First-principles data

monoclinic HfGe<sub>3</sub>Si<sub>2</sub>N<sub>8</sub> [Pm, No. 6] | PBEsol | volume of the conventional unit cell: 173.4 Å³ | number of atoms in the cell: 14
BaNi2Si [R-3m] | r²SCAN+rVV10 | cell volume (hexagonal axes): 232.8 Å³ | number of atoms in the cell: 12
BaHBr2 [P2/m] | PBEsol | unit-cell volume (8 atoms): 221.3 Å³
tetragonal CuAl<sub>4</sub> [I4/mmm, No. 139] | SCAN | cell volume V (Z = 2): 148.2 Å³
tetragonal YRh<sub>2</sub>Si<sub>2</sub> [I4/mmm, No. 139] | r2SCAN | volume of the unit cell: 162.5 Å³ | number of formula units Z: 2
orthorhombic La<sub>3</sub>B<sub>2</sub>N<sub>4</sub> [Immm, No. 71] | r2SCAN | volume of the conventional unit cell: 256.5 Å³ | number of formula units Z: 2 | volume per atom: 14.25 Å³
monoclinic LiSiBO<sub>4</sub> [Pc, No. 7] | r2SCAN | cell volume (14 atoms): 131.9 Å³
SrZr2N2S2 [Amm2] | r2SCAN | unit cell volume: 274.7 Å³ | number of formula units Z: 2
orthorhombic Pd<sub>2</sub>CoNi<sub>4</sub> [Imm2, No. 44] | MACE-MPA-0 (machine-learned potential) | volume of the unit cell: 172.7 Å³ | number of atoms in the cell: 14
tetragonal CaCu<sub>2</sub>Si<sub>2</sub> [I4/mmm, No. 139] | PBEsol | conventional cell volume: 157.4 Å³ | number of formula units Z: 2
Hf3TiSi8 [C222] | PET-MAD-S 1.6 (machine-learned potential) | cell volume V: 372.6 Å³ | number of atoms in the cell: 24 | volume per atom: 15.52 Å³
wurtzite ZnO | PET-OMat-S (machine-learned potential) | cell volume V (4 atoms): 49.64 Å³
monoclinic Mn<sub>2</sub>Au<sub>3</sub>Si [P2<sub>1</sub>/m, No. 11] | r2SCAN | cell volume: 1220 Å³ | number of atoms in the cell: 72
CuAg2C3N3S3 [Cm] | PBEsol | unit cell volume: 474.3 Å³ | number of formula units Z: 2 | volume per atom: 19.76 Å³
Rh2Al2Ge [P-3m1] | r2SCAN | volume of the conventional unit cell: 76.63 Å³ | number of formula units Z: 1
Lu3Sc5Te [P-62m] | SevenNet-0 (machine-learned potential) | unit cell volume: 232.6 Å³ | number of atoms in the cell: 9
rhombohedral PtAuIn<sub>4</sub> [R-3m, No. 166] | MACE-MPA-0 (machine-learned potential) | volume of the unit cell (hexagonal axes): 426.3 Å³ | number of formula units Z: 3
trigonal SnSiGe<sub>2</sub> [P3m1, No. 156] | PET-OMat-S (machine-learned potential) | volume of the conventional unit cell: 309.8 Å³ | number of formula units Z: 3
cubic BaIn [Pm-3m, No. 221] | PBEsol | unit cell volume: 72.94 Å³ | number of formula units Z: 1 | volume per atom: 36.47 Å³
cubic Hf<sub>3</sub>N<sub>4</sub> | r2SCAN | volume of the conventional unit cell (Z = 4): 301.8 Å³ | volume per atom: 10.78 Å³
CaPtO3 [Cmcm] | LDA | unit cell volume (Z = 4): 218.4 Å³
rhombohedral Hg<sub>3</sub>FeF<sub>6</sub> [R-3, No. 148] | r²SCAN+U | unit-cell volume (hexagonal axes): 1113 Å³ | number of atoms in the cell: 60
Co5WSi4 [P4/mmm] | PBEsol | unit-cell volume (10 atoms): 108.4 Å³ | volume per atom: 10.84 Å³
cubic TbAuCu<sub>4</sub> [F-43m, No. 216] | PBEsol | cell volume: 344.3 Å³ | number of formula units Z: 4 | volume per atom: 14.35 Å³